Computed values

When KZnPuTe3 (Cmcm) is calculated with r²SCAN+rVV10 shifted to the HSE06 gap, the calculated absorption onset energy minus bandgap is 0.36 eV, the direct absorption edge (α = 10 μm⁻¹) is 2.16 eV, the direct contribution to the absorption coefficient at 589 nm is 2.6 per μm and the theoretical maximum power conversion efficiency of a 0.5 μm thick solar cell from direct absorption is 19.3 %. When K3Sc2PuS6 (C2/m) is calculated with r²SCAN shifted to the HSE06 gap, the calculated absorption onset energy minus bandgap is 0.29 eV, the direct absorption edge (α = 10 μm⁻¹) is 3.31 eV, the direct contribution to the absorption coefficient at 589 nm is 0.00 per μm and the theoretical maximum power conversion efficiency of a 0.5 μm thick solar cell from direct absorption is 7.8 %. We ran r²SCAN+U shifted to the HSE06 gap on Sr3MnTiO7 (I4mm) and found that its calculated absorption onset energy minus bandgap is 0.35 eV, its direct absorption edge (α = 10 μm⁻¹) is 3.08 eV, its direct contribution to the absorption coefficient at 589 nm is 0.012 per μm and its theoretical maximum power conversion efficiency of a 0.5 μm thick solar cell from direct absorption is 13.2 %. When Ti4VO8 (P1) is calculated with r²SCAN+U shifted to the HSE06 gap, the calculated absorption onset energy minus bandgap is 0.21 eV, the direct absorption edge (α = 10 μm⁻¹) is 1.63 eV, the direct contribution to the absorption coefficient at 589 nm is 30 per μm and the theoretical maximum power conversion efficiency of a 0.5 μm thick solar cell from direct absorption is 26.9 %. When BaCu2SiSe3S (P1) is calculated with r²SCAN+rVV10 shifted to the HSE06 gap, the calculated absorption onset energy minus bandgap is 0.80 eV, the direct absorption edge (α = 10 μm⁻¹) is 3.19 eV, the direct contribution to the absorption coefficient at 589 nm is 0.00 per μm and the theoretical maximum power conversion efficiency of a 0.5 μm thick solar cell from direct absorption is 7.4 %. We ran r²SCAN shifted to the HSE06 gap on PbO2 (I4/m) and found that its calculated absorption onset energy minus bandgap is 0.59 eV, its direct absorption edge (α = 10 μm⁻¹) is 2.67 eV, its direct contribution to the absorption coefficient at 589 nm is 3.6 per μm and its theoretical maximum power conversion efficiency of a 0.5 μm thick solar cell from direct absorption is 16.5 %. We ran r²SCAN shifted to the HSE06 gap with spin–orbit coupling on TlNpTiO6 (P312) and found that its calculated absorption onset energy minus bandgap is 0.15 eV, its direct absorption edge (α = 10 μm⁻¹) is 3.15 eV, its direct contribution to the absorption coefficient at 589 nm is 1.1 per μm and its theoretical maximum power conversion efficiency of a 0.5 μm thick solar cell from direct absorption is 19.4 %. When CaSn2Te3 (Immm) is calculated with r²SCAN+rVV10 shifted to the HSE06 gap, the calculated absorption onset energy minus bandgap is 0.11 eV, the direct absorption edge (α = 10 μm⁻¹) is 1.36 eV, the direct contribution to the absorption coefficient at 589 nm is 61 per μm and the theoretical maximum power conversion efficiency of a 0.5 μm thick solar cell from direct absorption is 26.4 %. We ran r²SCAN+rVV10 shifted to the HSE06 gap on CeOI2 (R3m) and found that its calculated absorption onset energy minus bandgap is 0.06 eV, its direct absorption edge (α = 10 μm⁻¹) is 1.15 eV, its direct contribution to the absorption coefficient at 589 nm is 34 per μm and its theoretical maximum power conversion efficiency of a 0.5 μm thick solar cell from direct absorption is 29.1 %. We ran r²SCAN shifted to the HSE06 gap on CuCdRhF6 (P4_2nm) and found that its calculated absorption onset energy minus bandgap is 0.05 eV, its direct absorption edge (α = 10 μm⁻¹) is 1.62 eV, its direct contribution to the absorption coefficient at 589 nm is 57 per μm and its theoretical maximum power conversion efficiency of a 0.5 μm thick solar cell from direct absorption is 29.5 %. We ran r²SCAN shifted to the HSE06 gap on K3BaPu2O9 (Cm) and found that its calculated absorption onset energy minus bandgap is 0.20 eV, its direct absorption edge (α = 10 μm⁻¹) is 3.93 eV, its direct contribution to the absorption coefficient at 589 nm is 0.00 per μm and its theoretical maximum power conversion efficiency of a 0.5 μm thick solar cell from direct absorption is 8.1 %. When Ag2PdF8 (C2/m) is calculated with r²SCAN shifted to the HSE06 gap, the calculated absorption onset energy minus bandgap is 0.34 eV, the direct absorption edge (α = 10 μm⁻¹) is 2.49 eV, the direct contribution to the absorption coefficient at 589 nm is 0.00 per μm and the theoretical maximum power conversion efficiency of a 0.5 μm thick solar cell from direct absorption is 11.5 %. When NaAgUSe3 (Cmcm) is calculated with r²SCAN+rVV10 shifted to the HSE06 gap, the calculated absorption onset energy minus bandgap is 0.18 eV, the direct absorption edge (α = 10 μm⁻¹) is 2.43 eV, the direct contribution to the absorption coefficient at 589 nm is 0.00 per μm and the theoretical maximum power conversion efficiency of a 0.5 μm thick solar cell from direct absorption is 13.5 %. When Fe2SbCl8 (C2/m) is calculated with r²SCAN+U+rVV10 shifted to the HSE06 gap, the calculated absorption onset energy minus bandgap is 0.05 eV, the direct absorption edge (α = 10 μm⁻¹) is 0.48 eV and the direct contribution to the absorption coefficient at 589 nm is 5.7 per μm. We ran r²SCAN shifted to the HSE06 gap on LiCe2N3 (Immm) and found that its calculated absorption onset energy minus bandgap is 0.54 eV, its direct absorption edge (α = 10 μm⁻¹) is 2.73 eV, its direct contribution to the absorption coefficient at 589 nm is 0.00 per μm and its theoretical maximum power conversion efficiency of a 0.5 μm thick solar cell from direct absorption is 9.5 %. We ran r²SCAN shifted to the HSE06 gap on LiTaO2 (P6_3/mmc) and found that its calculated absorption onset energy minus bandgap is 0.00 eV, its direct absorption edge (α = 10 μm⁻¹) is 2.98 eV, its direct contribution to the absorption coefficient at 589 nm is 0.00 per μm and its theoretical maximum power conversion efficiency of a 0.5 μm thick solar cell from direct absorption is 8.6 %. When PbBiS2F (P4/nmm) is calculated with r²SCAN+rVV10 shifted to the HSE06 gap, the calculated absorption onset energy minus bandgap is 0.01 eV, the direct absorption edge (α = 10 μm⁻¹) is 1.86 eV, the direct contribution to the absorption coefficient at 589 nm is 29 per μm and the theoretical maximum power conversion efficiency of a 0.5 μm thick solar cell from direct absorption is 31.9 %. We ran r²SCAN shifted to the HSE06 gap on Hf2Pd2GaBi (I-42d) and found that its calculated absorption onset energy minus bandgap is 0.62 eV, its direct absorption edge (α = 10 μm⁻¹) is 1.47 eV, its direct contribution to the absorption coefficient at 589 nm is 43 per μm and its theoretical maximum power conversion efficiency of a 0.5 μm thick solar cell from direct absorption is 9.1 %. We ran r²SCAN+rVV10 shifted to the HSE06 gap on (C4H4N2)(C6H2O4Cl2) (P-1) and found that its calculated absorption onset energy minus bandgap is 0.24 eV, its direct absorption edge (α = 10 μm⁻¹) is 3.34 eV, its direct contribution to the absorption coefficient at 589 nm is 0.00 per μm and its theoretical maximum power conversion efficiency of a 0.5 μm thick solar cell from direct absorption is 5.0 %. When HgCr2Se3S (Imm2) is calculated with r²SCAN shifted to the HSE06 gap, the calculated absorption onset energy minus bandgap is 0.26 eV, the direct absorption edge (α = 10 μm⁻¹) is 2.05 eV, the direct contribution to the absorption coefficient at 589 nm is 12 per μm and the theoretical maximum power conversion efficiency of a 0.5 μm thick solar cell from direct absorption is 12.8 %. We ran r²SCAN+rVV10 shifted to the HSE06 gap on Rb3NpSb3Se8 (R-3m) and found that its calculated absorption onset energy minus bandgap is 0.47 eV, its direct absorption edge (α = 10 μm⁻¹) is 2.66 eV, its direct contribution to the absorption coefficient at 589 nm is 1.9 per μm and its theoretical maximum power conversion efficiency of a 0.5 μm thick solar cell from direct absorption is 16.8 %. We ran r²SCAN+rVV10 shifted to the HSE06 gap on Pb4GeTe5 (I4) and found that its calculated absorption onset energy minus bandgap is 0.10 eV, its direct absorption edge (α = 10 μm⁻¹) is 1.56 eV, its direct contribution to the absorption coefficient at 589 nm is 89 per μm and its theoretical maximum power conversion efficiency of a 0.5 μm thick solar cell from direct absorption is 30.5 %. When KCr3Te3 (P63/m) is calculated with r²SCAN shifted to the HSE06 gap, the calculated absorption onset energy minus bandgap is 0.04 eV, the direct absorption edge (α = 10 μm⁻¹) is 1.28 eV, the direct contribution to the absorption coefficient at 589 nm is 14 per μm and the theoretical maximum power conversion efficiency of a 0.5 μm thick solar cell from direct absorption is 31.7 %. When Y2TeSeS (C2/m) is calculated with r²SCAN+rVV10 shifted to the HSE06 gap, the calculated absorption onset energy minus bandgap is 0.33 eV, the direct absorption edge (α = 10 μm⁻¹) is 2.97 eV, the direct contribution to the absorption coefficient at 589 nm is 0.00 per μm and the theoretical maximum power conversion efficiency of a 0.5 μm thick solar cell from direct absorption is 6.7 %.